YCr4Fe8 (I4/mmm); r²SCAN with spin–orbit coupling; orbital moment of Cr for c-axis magnetisation -0.010 μB; orbital magnetic moment of yttrium with spins along the a axis -0.003 μB; orbital magnetic moment of chromium with spins along the a axis -0.007 μB
LaCo2Si (Cmcm); r²SCAN with spin–orbit coupling; orbital magnetic moment of lanthanum with spins along the a axis -0.002 μB